{"compound": "hexagonal Ni₄PrB", "space_group": "P6/mmm, #191", "system": "(101̄1) facet, half a layer of Pr termination above Ni", "method": "r2SCAN", "surface energy [J/m²]": 1.87}
{"compound": "Pt2CuGa3", "space_group": "R-3c", "method": "r2SCAN", "L* value": 82, "redness (a*)": 0.00, "b* (CIELAB color)": 11, "C*": 11}
{"compound": "cubic Cu₆LuO₈", "space_group": "Fm3̄m, #225", "method": "r2SCAN", "interband contribution to ε2 at 0.5 eV": 12, "interband contribution to ε2 at 0.75 eV": 7.1, "interband contribution to ε2 at 1 eV": 9.1, "interband contribution to ε2 at 1.25 eV": 7.9, "interband contribution to ε2 at 1.5 eV": 6.1, "interband contribution to ε2 at 2 eV": 4.7}
{"compound": "Sn(SeO3)2", "space_group": "P21/c", "system": "(001) surface, ending in SeO over O and O", "method": "r2SCAN", "filled surface-state level above Ev [eV]": 0.20, "offset of the empty surface band minimum below the bulk CBM [eV]": 0.15, "direction-averaged surface stress (tensile positive) [N/m]": 0.1}
{"compound": "orthorhombic CaCO₃", "space_group": "Ama2, #40", "method": "r2SCAN", "formation energy relative to the convex hull [meV atom⁻¹]": 46, "cohesive energy Ec [eV atom⁻¹]": 6.03, "density [g/cc]": 2.71, "expt.": "CaCO3 (R-3c): cohesive energy = 2850 kJ/mol (standard enthalpy of atomisation); CaCO3 (calcite, R-3c): density = 2.7 g/cm³"}
{"compound": "tetragonal Sn₃InLa₁₂", "space_group": "P4/mmm, #123", "method": "r2SCAN", "volume magnetization μ0M [T]": 0.077, "spin polarisation at the Fermi level [%]": -3}
{"compound": "tetragonal SnGa₃Pd₄Y₂", "space_group": "P4̄m2, #115", "method": "r2SCAN", "volume [Å³ per atom]": 19.0}
{"compound": "Zr3CoGe3", "space_group": "C2/m", "method": "r2SCAN", "Ge 4p electron count per atom (filled states)": 3.0, "mean energy of the filled germanium 4p states measured from the Fermi level [eV]": -3.44}